Computed values

Ag₃Cu₃P₂S₈ [P1]
functional: r2SCAN
Ag 4d PDOS per atom integrated over occupied states: 9.8
VBM-referenced center of mass of the occupied Ag 4d partial DOS: -3.65 eV
Cu 3d PDOS per atom integrated over occupied states: 9.8
VBM-referenced center of mass of the occupied Cu 3d partial DOS: -1.86 eV
P 3p PDOS per atom integrated over occupied states: 2.8
S 3p PDOS per atom integrated over occupied states: 4.7

Mn₃In₄Cl₁₀ [I4/mmm]
functional: r²SCAN+U+rVV10
Mn 3d PDOS per atom integrated over occupied states: 5.2
VBM-referenced center of mass of the occupied Mn 3d partial DOS: -3.03 eV
In 5s PDOS per atom integrated over occupied states: 2.0
VBM-referenced center of mass of the occupied In 5s partial DOS: -1.94 eV
In 5p PDOS per atom integrated over occupied states: 0.7
Cl 3p PDOS per atom integrated over occupied states: 5.6

Y₂SnSe₄ [C2/m]
functional: r²SCAN+rVV10
Y 4d PDOS per atom integrated over occupied states: 1.8
Sn 5s PDOS per atom integrated over occupied states: 1.9
VBM-referenced center of mass of the occupied Sn 5s partial DOS: -5.72 eV
Sn 5p PDOS per atom integrated over occupied states: 1.6
Se 4p PDOS per atom integrated over occupied states: 4.7
VBM-referenced center of mass of the occupied Se 4p partial DOS: -2.66 eV

Ba₁₀NiTi₈NbO₃₀ [I4/mmm]
functional: r²SCAN+U
Nb 4d PDOS per atom integrated over occupied states: 2.7
E_F-referenced center of mass of the occupied Nb 4d partial DOS: -3.49 eV
O 2p PDOS per atom integrated over occupied states: 5.1
E_F-referenced center of mass of the occupied O 2p partial DOS: -2.00 eV

YbCr₄Al₈ [I4/mmm]
functional: r2SCAN
Yb 5d PDOS per atom integrated over occupied states: 2.2
E_F-referenced center of mass of the occupied Yb 5d partial DOS: -2.99 eV
Yb 4f PDOS per atom integrated over occupied states: 13.7
E_F-referenced center of mass of the occupied Yb 4f partial DOS: -0.24 eV
Cr 3d PDOS per atom integrated over occupied states: 5.1
E_F-referenced center of mass of the occupied Cr 3d partial DOS: -2.35 eV

Ba₂ZnTeO₆ [R3̄m]
functional: r2SCAN
Te 5p PDOS per atom integrated over occupied states: 1.2
VBM-referenced center of mass of the occupied Te 5p partial DOS: -5.14 eV
O 2p PDOS per atom integrated over occupied states: 5.2
VBM-referenced center of mass of the occupied O 2p partial DOS: -2.03 eV

Ba₃Pt₂Sn₄ [C2/m]
functional: r2SCAN
Sn 5p PDOS per atom integrated over occupied states: 3.2
E_F-referenced center of mass of the occupied Sn 5p partial DOS: -2.16 eV

Rb3Mn2Se4 [C2/c]
functional: r²SCAN+rVV10
Rb 4p PDOS per atom integrated over occupied states: 6.0
E_F-referenced center of mass of the occupied Rb 4p partial DOS: -10.82 eV
Mn 3d PDOS per atom integrated over occupied states: 5.3
E_F-referenced center of mass of the occupied Mn 3d partial DOS: -2.67 eV
Se 4p PDOS per atom integrated over occupied states: 5.1
E_F-referenced center of mass of the occupied Se 4p partial DOS: -1.93 eV

AcAl₂AmO₆ [P4₂/ncm]
functional: r2SCAN
Am 6d PDOS per atom integrated over occupied states: 1.0
VBM-referenced center of mass of the occupied Am 6d partial DOS: -4.33 eV
Am 5f PDOS per atom integrated over occupied states: 6.3
VBM-referenced center of mass of the occupied Am 5f partial DOS: -1.09 eV
O 2p PDOS per atom integrated over occupied states: 4.9
VBM-referenced center of mass of the occupied O 2p partial DOS: -3.85 eV

LaPd2Ag [Pmmn]
functional: r2SCAN
Ag 4d PDOS per atom integrated over occupied states: 9.8
E_F-referenced center of mass of the occupied Ag 4d partial DOS: -5.05 eV

double perovskite Eu₂MgIrO₆
functional: r2SCAN
O 2p PDOS per atom integrated over occupied states: 4.9
E_F-referenced center of mass of the occupied O 2p partial DOS: -3.90 eV

NiAu₅Zn₆ [Immm]
functional: r2SCAN
Ni 3d PDOS per atom integrated over occupied states: 9.1
E_F-referenced center of mass of the occupied Ni 3d partial DOS: -1.49 eV
Au 5d PDOS per atom integrated over occupied states: 9.8
E_F-referenced center of mass of the occupied Au 5d partial DOS: -5.17 eV
Zn 3d PDOS per atom integrated over occupied states: 10
E_F-referenced center of mass of the occupied Zn 3d partial DOS: -7.81 eV

Rb₂ScNp₃O₁₂ [C2/m]
functional: r²SCAN+U
Rb 4p PDOS per atom integrated over occupied states: 6.0
VBM-referenced center of mass of the occupied Rb 4p partial DOS: -9.52 eV
Sc 3d PDOS per atom integrated over occupied states: 1.1
VBM-referenced center of mass of the occupied Sc 3d partial DOS: -3.00 eV
Np 6d PDOS per atom integrated over occupied states: 1.7
VBM-referenced center of mass of the occupied Np 6d partial DOS: -3.27 eV

KNaTiS3 [Cmcm]
functional: r²SCAN+rVV10
K 3p PDOS per atom integrated over occupied states: 6.0
VBM-referenced center of mass of the occupied K 3p partial DOS: -13.36 eV
Ti 3d PDOS per atom integrated over occupied states: 2.6
S 3p PDOS per atom integrated over occupied states: 4.9
VBM-referenced center of mass of the occupied S 3p partial DOS: -1.80 eV

Ba₃CeRe₂N₈ [P3̄m1]
functional: r2SCAN
Ba 5p PDOS per atom integrated over occupied states: 5.9
VBM-referenced center of mass of the occupied Ba 5p partial DOS: -11.78 eV
Ce 5d PDOS per atom integrated over occupied states: 1.7
VBM-referenced center of mass of the occupied Ce 5d partial DOS: -2.92 eV
Ce 4f PDOS per atom integrated over occupied states: 1.0
VBM-referenced center of mass of the occupied Ce 4f partial DOS: -1.33 eV

C₁₃H₈N₃O₇Re [P1̄]
functional: r²SCAN+rVV10
Re 5d PDOS per atom integrated over occupied states: 5.7
VBM-referenced center of mass of the occupied Re 5d partial DOS: -2.09 eV
C 2p PDOS per atom integrated over occupied states: 2.4
VBM-referenced center of mass of the occupied C 2p partial DOS: -5.63 eV
O 2p PDOS per atom integrated over occupied states: 4.6
VBM-referenced center of mass of the occupied O 2p partial DOS: -4.79 eV

LaGd₃O₄Br₄ [Amm2]
functional: r²SCAN+rVV10
Gd 4f PDOS per atom integrated over occupied states: 7.1
VBM-referenced center of mass of the occupied Gd 4f partial DOS: -2.68 eV
O 2p PDOS per atom integrated over occupied states: 4.8
VBM-referenced center of mass of the occupied O 2p partial DOS: -1.84 eV
Br 4p PDOS per atom integrated over occupied states: 5.4
VBM-referenced center of mass of the occupied Br 4p partial DOS: -1.49 eV

CoIrSb₂ [P3̄m1]
functional: r2SCAN
Co 3d PDOS per atom integrated over occupied states: 8.0
E_F-referenced center of mass of the occupied Co 3d partial DOS: -1.69 eV
Ir 5d PDOS per atom integrated over occupied states: 8.2
E_F-referenced center of mass of the occupied Ir 5d partial DOS: -3.15 eV
Sb 5s PDOS per atom integrated over occupied states: 1.6
E_F-referenced center of mass of the occupied Sb 5s partial DOS: -10.22 eV

K₃(CO₃)F [R3̄c]
functional: r2SCAN
F 2p PDOS per atom integrated over occupied states: 5.8
VBM-referenced center of mass of the occupied F 2p partial DOS: -2.88 eV

VWMo [Cm]
functional: r2SCAN
V 3d PDOS per atom integrated over occupied states: 3.9
E_F-referenced center of mass of the occupied V 3d partial DOS: -1.71 eV
W 5d PDOS per atom integrated over occupied states: 5.0
E_F-referenced center of mass of the occupied W 5d partial DOS: -2.55 eV
Mo 4d PDOS per atom integrated over occupied states: 5.3
E_F-referenced center of mass of the occupied Mo 4d partial DOS: -2.54 eV

AlB2-type DyGa₂
functional: r2SCAN
Dy 5d PDOS per atom integrated over occupied states: 2.0
E_F-referenced center of mass of the occupied Dy 5d partial DOS: -2.10 eV
Ga 4s PDOS per atom integrated over occupied states: 0.9
E_F-referenced center of mass of the occupied Ga 4s partial DOS: -7.30 eV
Ga 4p PDOS per atom integrated over occupied states: 2.3
E_F-referenced center of mass of the occupied Ga 4p partial DOS: -2.89 eV

WTe₃O₁₂ [P2]
functional: r2SCAN
O 2p PDOS per atom integrated over occupied states: 4.9
VBM-referenced center of mass of the occupied O 2p partial DOS: -2.38 eV

C₂₀H₂₀Cl₂CoN₄O₁₀ [P1̄]
functional: r²SCAN+rVV10
C 2p PDOS per atom integrated over occupied states: 2.6
VBM-referenced center of mass of the occupied C 2p partial DOS: -5.58 eV
O 2p PDOS per atom integrated over occupied states: 4.7
VBM-referenced center of mass of the occupied O 2p partial DOS: -4.80 eV
Cl 3p PDOS per atom integrated over occupied states: 1.4
VBM-referenced center of mass of the occupied Cl 3p partial DOS: -9.28 eV

PrSc3(BO3)4 [C2/c]
functional: r2SCAN
O 2p PDOS per atom integrated over occupied states: 4.9
VBM-referenced center of mass of the occupied O 2p partial DOS: -2.69 eV